Calculations on IrBe2 (I4/mmm) (spin-orbit: if heavy) with Eliashberg theory (on r2SCAN's linear response, with PBEsol's spin-orbit correction) yield a ξ0 (clean limit, r2SCAN + any SOC correction) of 1634 nm and a product λ⟨ω²⟩ of EPC constant and mean square phonon frequency in r2SCAN, with any SOC correction of 670 meV².